Task: estimate the r2SCAN result for TaMo4N3(0001) [P-6m2, No. 187].
Answer: work function 5.42 eV

Task: estimate the r2SCAN result for FeAl6(001) [Cmcm, No. 63] (top layer Al, then FeAl2).
Answer: work function 4.37 eV

Q: What does SOGGA give for AgSn4Sb5(100) [I4/mmm, No. 139] (film 8.5 angstroms in thickness)?
A: The work function is 4.45 eV.

Q: What does r2SCAN give for BaCu4As2(0001) [R-3m, No. 166] (top layer Cu, then Cu and As)?
A: The work function is 4.02 eV.